First-principles data

[LAK] Sc4SbP3 (Pm-3m) (remark: doubtful: it includes the strain energy of another functional's geometry): energy of mixing ΔE_mix (reference states: ScSb and ScP, both in space group Fm-3m) = 118.5 meV atom⁻¹